Calculated properties

formula & space group & method & result \\
\hline
AlV$_{6}$N & R$\bar{3}$, No. 148 & PBEsol & cell volume (hexagonal axes) 297.5 Å³; number of atoms in the cell 24 \\
GaInSbAs & Pmm2, No. 25 & PET-OMAD-S (machine-learned potential) & cell volume 340.3 Å³; number of atoms in the cell 12; volume per atom 28.36 Å³ \\
Y2ScIn & Cmcm & r2SCAN & cell volume 435.4 Å³; number of formula units Z 4; volume per atom 27.21 Å³ \\
InAlSiO4 & P21/c & r²SCANh & cell volume (28 atoms) 420.8 Å³; volume per atom 15.03 Å³ \\
Rb2UCl5 & Pnma & r²SCAN+U & cell volume 980.5 Å³; number of atoms in the cell 32 \\
Ca2Zn2Sb3 & C2/m & r²SCAN+rVV10 & cell volume (28 atoms) 728.6 Å³ \\
Ni$_{8}$W & I4/mmm, No. 139 & HSE06 & cell volume (18 atoms) 196.5 Å³; volume per atom 10.92 Å³ \\
PtCaTe & F$\bar{4}$3m, No. 216 & PBE & cell volume (Z = 4) 298.7 Å³ \\
AlVHf & Cm, No. 8 & r2SCAN & cell volume (Z = 12) 618.5 Å³ \\
VNbHf$_{2}$N$_{4}$ & Cm, No. 8 & PET-MAD-S 1.6 (machine-learned potential) & cell volume 173.5 Å³; number of formula units Z 2; volume per atom 10.84 Å³ \\
CsBrCl6 & C2/m & PBEsol & cell volume 521.3 Å³; number of atoms in the cell 16 \\
MoP & P-6m2 & SevenNet-0 (machine-learned potential) & cell volume 29.19 Å³; number of atoms in the cell 2 \\
CaCuGa2Si & Imm2 & PET-OMat-S (machine-learned potential) & cell volume (10 atoms) 180.6 Å³ \\
ThNbN2 & R-3m & r2SCAN & cell volume (hexagonal axes, Z = 3) 160.9 Å³ \\
Hg$_{3}$CdSe$_{3}$Te & Amm2, No. 38 & LDA & cell volume 478.9 Å³; number of formula units Z 2; volume per atom 29.93 Å³ \\
MnPt$_{4}$Fe$_{5}$ & Pmmm, No. 47 & MACE-MPA-0 (machine-learned potential) & cell volume (Z = 1) 137.0 Å³; volume per atom 13.70 Å³ \\
CsK2I3 & I4/mmm & r²SCAN+D4 & cell volume 591.9 Å³; number of atoms in the cell 12 \\
Mo3W5 & Im-3m & r²SCAN+D3(BJ)-ATM & cell volume 251.5 Å³; number of formula units Z 2 \\
AgBaTeF & P4/nmm & PBE & cell volume (Z = 2) 204.2 Å³; volume per atom 25.52 Å³ \\
Hf$_{4}$N$_{3}$ & I4/mmm, No. 139 & PBEsol & cell volume 182.2 Å³; number of atoms in the cell 14 \\
Zn$_{2}$Ba$_{2}$GeSi & P$\bar{6}$m2, No. 187 & r2SCAN & cell volume (6 atoms) 163.5 Å³ \\
Bi$_{3}$Ag$_{2}$LiSe$_{6}$ & C2/m, No. 12 & r²SCAN+rVV10 & cell volume 581.8 Å³; number of formula units Z 2; volume per atom 24.24 Å³ \\
AlB$_{2}$ & P6/mmm, No. 191 & r²SCAN+D4 & cell volume (3 atoms) 25.07 Å³ \\
Al$_{3}$Cu$_{2}$NiZrY$_{2}$ & Amm2, No. 38 & PBEsol & cell volume 314.7 Å³; number of atoms in the cell 18 \\